Computed values

With DFT (r2SCAN), we obtain for rhombohedral Zr2Nb3W (R-3m, rhombohedral) an unscreened Drude plasma frequency ħω_p of 4.61 eV, a smallest eigenvalue of the unscreened plasma frequency tensor of 4.46 eV, a ħω of the lowest plasmon of 10.24 eV, a solar absorptance αs (opaque) of 36 %, a T_vis of a 10 nm film of 12 % and a width of the energy range where the principal components of Re ε differ in sign of 0.00 eV. With DFT (r2SCAN), we obtain for the (0 0 1) monoclinic ScTi5N4 surface (C2/m, monoclinic) (a half layer of Ti termination above Ti and N) a perpendicular relaxation of the outermost titanium atoms away from the slab's central plane of -0.23 angstrom.